Simulation summary

Compound; Space group; Theory; Result
Ni2Rh2O5; Pnma, #62; r2SCAN+U; unit-cell volume (Z = 4) 367.2 Å³
Al4P2AsSb; R3m, #160; DFT (PBEsol); "unit cell volume (hexagonal axes) 552.9 Å³; number of formula units Z 3"
Ti6InGaN2; Fm-3m, #225; hybrid DFT (HSE06); "unit-cell volume 559.3 Å³; number of formula units Z 4"
AuCrS2; R3m, #160; PW91; "volume of the conventional unit cell (hexagonal axes, Z = 3) 220.4 Å³; volume per atom 18.37 Å³"